Calculated properties

crystal	space group	functional	result
PtNi2Cu3	R-3m	MACE-MPA-0 (machine-learned potential)	unit cell volume (hexagonal axes, 36 atoms) 440.1 Å³
chalcopyrite NaPN2	I-42d	PBE	unit cell volume 177.0 Å³; number of formula units Z 4
MgMnSiO4 olivine	-	r²SCAN+U	unit cell volume 309.7 Å³; number of formula units Z 4
CuAu3Sn4Sb4	P-43m, No. 215	HSE06	cell volume 304.7 Å³; number of atoms in the cell 12